Calculated properties

formula & space group & theory & result \\
\hline
CuAu2SrGe & Imm2, No. 44 & PET-MAD-S 1.6 (machine-learned potential) & cell volume V (Z = 2) 209.0 Å³; volume per atom 20.90 Å³ \\
NbLaSrBaO6 & Cm, No. 8 & hybrid DFT (HSE06) & volume of the conventional unit cell (20 atoms) 310.7 Å³ \\
Ba2GeTe2Se2 & Pnma, No. 62 & r2SCAN+rVV10 & unit-cell volume 957.3 Å³; number of formula units Z 4 \\
TaWNb2Si4As4 & I4mm & PET-OMat-S (machine-learned potential) & volume of the conventional unit cell 387.6 Å³; number of atoms in the cell 24 \\
In2AuLiSe4 & I-4, No. 82 & DFT-PBEsol & unit cell volume (Z = 2) 421.5 Å³ \\
ScSrCsBr6 & P-31c, No. 163 & r2SCAN+rVV10 & unit-cell volume (Z = 2) 728.5 Å³; volume per atom 40.47 Å³ \\
MnLi2F6 & P6222, No. 180 & DFT (r2SCAN) & conventional cell volume (Z = 3) 661.2 Å³ \\
TiHfN & Cmmm, No. 65 & DFT (r2SCAN) & volume of the conventional unit cell (Z = 4) 165.4 Å³ \\
cubic perovskite CsCaCl3 & Pm-3m & r2SCAN+rVV10 & unit-cell volume (Z = 1) 154.6 Å³ \\
PtCaF6 & R-3, No. 148 & DFT-PBE & unit cell volume (hexagonal axes) 391.6 Å³; number of formula units Z 3; volume per atom 16.32 Å³ \\
MoVS2Se2 & P3m1 & rVV10 & unit cell volume 117.7 Å³; number of atoms in the cell 6 \\
Ge & Cmcm, No. 63 & DFT (r2SCAN) & volume of the unit cell (24 atoms) 591.1 Å³; volume per atom 24.63 Å³ \\
Hf2ZrNi & P4/mmm & DFT-PBEsol & unit cell volume 73.93 Å³; number of formula units Z 1; volume per atom 18.48 Å³ \\
Pu2K2F7 & Cmmm, No. 65 & DFT (r2SCAN) & unit cell volume 414.3 Å³; number of formula units Z 2 \\
YSb5O12 & R-3m & DFT-PBEsol & unit cell volume (hexagonal axes) 733.9 Å³; number of atoms in the cell 54; volume per atom 13.59 Å³ \\
PbCd3 & R-3m, No. 166 & DFT-PBEsol & cell volume (hexagonal axes) 286.2 Å³; number of formula units Z 3; volume per atom 23.85 Å³ \\